Calculated properties

Formula & Space group & experiment & Theory & Result \\
\hline
InAgTeS & I2$_1$2$_1$2$_1$ & - & r2SCAN and r2SCAN+rVV10 & refractive index n$_a$ (E ∥ a) 2.855; n$_b$ 2.865; refractive index for light polarized along the c axis 2.848 \\
C$_{12}$H$_{16}$AgBF$_4$N$_4$O$_2$ & P-4 & - & DFT (r2SCAN) & refractive index n$_⊥$ for polarisation normal to c 1.520; refractive index for light polarized along the c axis 1.578 \\
Ni$_4$Ti$_2$HfSb$_4$ & I-42m & - & DFT (r2SCAN) & refractive index n$_⊥$ for polarisation normal to c 4.400; refractive index for light polarized along the c axis 4.367 \\
BaZnBO$_3$F & P-6 & - & DFT (r2SCAN) & refractive index n$_⊥$ for polarisation normal to c 1.718; refractive index for light polarized along the c axis 1.673 \\
NbCu$_3$TeSe$_3$ & R3m & - & DFT (r2SCAN) & refractive index n$_⊥$ for polarisation normal to c 2.714; refractive index for light polarized along the c axis 2.763 \\
GaPO$_3$Se & P1 & - & DFT (r2SCAN) & refractive index for light polarized at θ = 82° from z and φ = −85° from x 1.668; refractive index for light polarized at θ = 86° from z and φ = −176° from x 1.740; refractive index for light polarized at θ = 9° from z and φ = 69° from x 1.952 \\
Be2Si2AsP3 & C2 & - & DFT (r2SCAN) & refractive index for light polarized at θ = 3° from z and φ = 0° from x 2.975; n$_b$ 2.985; refractive index for light polarized at θ = 87° from z and φ = 180° from x 3.010 \\
AsOF & P21 & - & r2SCAN and r2SCAN+rVV10 & refractive index for light polarized at θ = 75° from z and φ = 0° from x 1.623; refractive index for light polarized along the c axis 1.685; n$_b$ 1.778 \\
wurtzite CdTe & P63mc & CdTe (F-43m): refractive index 2.7 (at 3000 nm) & DFT (r2SCAN) & refractive index n$_⊥$ for polarisation normal to c 2.689; refractive index for light polarized along the c axis 2.711 \\
SnCuLa$_3$Se$_7$ & P6$_3$ & - & r2SCAN and r2SCAN+rVV10 & refractive index n$_⊥$ for polarisation normal to c 2.857; refractive index for light polarized along the c axis 2.825 \\
NH$_4$BAsO$_4$F & Cc & - & r2SCAN and r2SCAN+rVV10 & refractive index for light polarized at θ = 13° from z and φ = 0° from x 1.569; refractive index for light polarized at θ = 77° from z and φ = 180° from x 1.592; n$_b$ 1.605 \\
ordered Mg$_{0.25}$Cd$_{0.25}$Zn$_{0.5}$O & I-42m & - & DFT (r2SCAN) & refractive index n$_⊥$ for polarisation normal to c 2.049; refractive index for light polarized along the c axis 2.047 \\
ordered AlSb$_{0.5}$P$_{0.5}$ & I-42d & - & DFT (r2SCAN) & refractive index n$_⊥$ for polarisation normal to c 3.009; refractive index for light polarized along the c axis 3.006 \\
ordered Mg$_{0.5}$Cd$_{0.5}$Te$_{0.75}$Se$_{0.25}$ & C2 & - & DFT (r2SCAN) & refractive index for light polarized at θ = 42° from z and φ = 180° from x 2.417; n$_b$ 2.418; refractive index for light polarized at θ = 48° from z and φ = 0° from x 2.421 \\
Ga$_3$AsSe$_3$ & Cm & - & DFT (r2SCAN) & refractive index for light polarized at θ = 48° from z and φ = 0° from x 2.790; refractive index for light polarized at θ = 42° from z and φ = 180° from x 2.815; n$_b$ 2.851 \\
CdAsP & I2$_1$2$_1$2$_1$ & - & DFT (r2SCAN) & refractive index n$_a$ (E ∥ a) 3.528; n$_b$ 3.103; refractive index for light polarized along the c axis 3.306 \\
LiSiON & Pca21 & - & DFT (r2SCAN) & refractive index n$_a$ (E ∥ a) 1.803; n$_b$ 1.716; refractive index for light polarized along the c axis 1.833 \\
Al2SbAs & P-4m2 & - & DFT (r2SCAN) & refractive index n$_⊥$ for polarisation normal to c 3.048; refractive index for light polarized along the c axis 3.082 \\
Al$_4$CdAs$_4$S & R3m & - & DFT (r2SCAN) & refractive index n$_⊥$ for polarisation normal to c 2.765; refractive index for light polarized along the c axis 2.781 \\
MgSr$_2$Sb$_2$ & Cmc2$_1$ & - & r2SCAN and r2SCAN+rVV10 & refractive index n$_a$ (E ∥ a) 2.928; n$_b$ 2.861; refractive index for light polarized along the c axis 2.875 \\